Computed values

At the PBEsol level, Cd2SSe (Cm) shows a cell volume V of 423.7 Å³, a number of formula units Z of 4 and a volume per atom of 26.48 Å³.
According to r²SCAN, LaCePr2N4 (P2/m) has a unit-cell volume (8 atoms) of 140.2 Å³ and a volume per atom of 17.53 Å³.
At the LDA level, CaSnTe2 (P4/mmm) shows a unit cell volume of 122.1 Å³, a number of formula units Z of 1 and a volume per atom of 30.54 Å³.
At the PET-OMAD-S (machine-learned potential) level, ordered W0.375Mo0.625 (P-4m2) shows a cell volume V of 123.8 Å³, a number of atoms in the cell of 8 and a volume per atom of 15.48 Å³.